Calculated properties

* Fe1 Pb1 Rh4 Sn1 Zn1 in I-4m2: PBEsol ΔHf -0.20 eV per atom
* Re4Xe3O10F14 in P-1: r2SCAN+rVV10 ΔHf -1.66 eV per atom
* Pd3 S8 Ta2 in P-3m1: r2SCAN+D3(BJ) ΔHf -0.76 eV per atom
* Se3 Si1 Sn1 in P2_1/c: r2SCAN+rVV10 ΔHf -0.48 eV per atom
* As1 La2 Pd2 Si1 in P-6m2: r2SCAN ΔHf -1.18 eV per atom
* Co5 Fe4 in I4/mmm: r2SCAN ΔHf -0.14 eV per atom
* YMg3Au4 in P4/mmm: r2SCAN ΔHf -0.68 eV per atom
* Ca1 Na1 Sb1 in F-43m: PET-MAD-S 1.6 (machine-learned potential) ΔHf -0.96 eV per atom
* C7H10Al3FNO12P3 in P-1: r2SCAN+rVV10 ΔHf -1.54 eV per atom
* CuTa2O6 in P-1: MACE-MPA-0 (machine-learned potential) (remark: not the ground state) ΔHf -2.44 eV per atom
* Ag3 Al1 Ga2 Se6 in C2: SevenNet-0 (machine-learned potential) ΔHf -0.50 eV per atom
* TaNbW6 in P4/mmm: r2SCAN ΔHf -0.08 eV per atom